Task: estimate the r²SCAN result for Zr$_2$V$_3$Al (R-3m, No. 166).
Answer: ħω_p 1.73 eV, root-mean-square Fermi velocity 1.45 ×10⁵ m/s, ρλ 25.8 ×10⁻¹⁶ Ω m², min. plasma freq. 1.62 eV, maximum plasma frequency 1.94 eV and best-axis ρλ 21.2 ×10⁻¹⁶ Ω m²

Q: What does r2SCAN+rVV10 give for BaIrGeBi (P4/nmm)?
A: The width of the energy range where the principal components of Re ε differ in sign is 0.85 eV and the mean imaginary part of the interband dielectric function from 800 to 2500 nm is 12.